| formula | space group | functional | density of states at the Fermi level [per eV per atom] |
|---|---|---|---|
| Hf2ZnAl intermetallic | Amm2 | r²SCAN | 0.59 |
| TbB2C2 | P4/mbm | r²SCAN | 0.18 |
| Ca2PdGa12 intermetallic | P4/mmm | r²SCAN | 0.25 |
| Pt2NbGe (platinum niobium germanide) | Pmma | r²SCAN | 0.56 |
| K2PaNpS4 (potassium protactinium neptunium sulfide) | P2/m | r2SCAN+rVV10 | 0.22 |
| Y5Pd4In intermetallic | P4/mmm | r²SCAN | 0.54 |
| Y5Fe2S2 | Cmcm | r²SCAN | 0.56 |
| Mo3Al2Ge4 (molybdenum aluminum germanide) | C2 | r²SCAN | 0.51 |
| Sc8PdCu2 intermetallic | C2/m | r²SCAN | 0.60 |
| Sc3Se4 (scandium selenide) | C2/m | r²SCAN | 0.34 |
| SrGa2Bi2 intermetallic | P2/m | r2SCAN+rVV10 | 0.009 |
| ZnGa3Sn | P21/m | r²SCAN | 0.33 |